Calculated properties

crystal & space group & theory & result \\
\hline
BaBiO(BO3) & Pnma & r2SCAN with spin–orbit coupling & valence spin splitting 0.00 meV; valence spin splitting coefficient α 0.00 eV Å; conduction spin splitting 0.00 meV; conduction spin splitting coefficient α 0.00 eV Å \\
BaYIn & P4/nmm & r²SCAN & field gradient Vzz (Ba) 1.40 ×10²¹ V/m²; field gradient's asymmetry (Ba) 0.00; quadrupole coupling size (Ba) 7.96 MHz; highest NQR line (Ba) 3.98 MHz; field gradient Vzz (Y) 3.82 ×10²¹ V/m²; field gradient's asymmetry (Y) 0.00 \\